Calculated properties

ordered Cs<sub>0.5</sub>Rb<sub>0.5</sub>AuSe (Amm2, No. 38) / r²SCAN+rVV10 shifted to the HSE06 gap / refractive index extrapolated to infinite wavelength 2.21 / electronic part of the relative permittivity (ε<sub>el</sub>) 4.87 / n(589 nm) 2.34 / birefringence in the long-wavelength limit 0.378 / 589 nm birefringence 0.459 / constringence 12